DFT results

## MgCu2 (Fd-3m)
optB86b-vdW results
lattice constant a: 6.998 Å
experiment: a = 7.04 Å (Cu2Mg type (C15))